Simulation summary

Task: estimate the PBE+U result for marinite Li2CoS2O8.
Answer: cell volume V (26 atoms) 312.0 Å³

Task: estimate the r2SCAN result for K3RbBeP2 [R3m].
Answer: cell volume V (hexagonal axes, Z = 3) 696.8 Å³

Q: What does r2SCAN give for LaCoSi3 [I4mm, no. 107]?
A: The cell volume V (Z = 2) is 167.2 Å³ and the volume per atom is 16.72 Å³.

Task: estimate the r²SCAN+rVV10 result for CsTl2AcI6 [R3, no. 146].
Answer: cell volume V (hexagonal axes) 1532 Å³ and number of formula units Z 3

Q: What does PBEsol give for TiRu2MoN4 [P3m1, no. 156]?
A: The cell volume V is 78.40 Å³, the number of atoms in the cell is 8 and the volume per atom is 9.799 Å³.

Task: estimate the PBEsol result for S [P3121, no. 152].
Answer: cell volume V (3 atoms) 74.43 Å³

Q: What does r2SCAN give for Nb2Ga [I4/mmm, no. 139]?
A: The cell volume V (6 atoms) is 102.6 Å³.

Q: What does r2SCAN give for Rh3Te8 [R-3]?
A: The cell volume V (hexagonal axes, Z = 3) is 826.0 Å³.

Task: estimate the r2SCAN result for V11Co [Immm, no. 71].
Answer: cell volume V 309.2 Å³ and number of atoms in the cell 24

Q: What does PBE give for ScInGaN3 [C2/c, no. 15]?
A: The cell volume V (24 atoms) is 276.2 Å³.

Q: What does r²SCAN+rVV10 give for Hf3Nb3Au2 [R32, no. 155]?
A: The cell volume V (hexagonal axes) is 448.0 Å³ and the number of formula units Z is 3.

Task: estimate the Stillinger-Weber (force field) result for Zn5SSe3Te [R3m].
Answer: cell volume V (hexagonal axes, 30 atoms) 705.1 Å³ and volume per atom 23.50 Å³

Q: What does GFN1-xTB (tight binding) give for Ge3C [P-4m2, no. 115]?
A: The cell volume V (4 atoms) is 73.11 Å³ and the volume per atom is 18.28 Å³.

Task: estimate the r²SCAN+U result for MnInO(BO3) [Pnma, no. 62].
Answer: cell volume V 315.6 Å³ and number of formula units Z 4

Q: What does r2SCAN give for TaB [Fm-3m, no. 225]?
A: The cell volume V (8 atoms) is 96.29 Å³.

Q: What does r2SCAN give for Na2Ti2Sb2O [I4/mmm, no. 139]?
A: The cell volume V is 286.7 Å³ and the number of atoms in the cell is 14.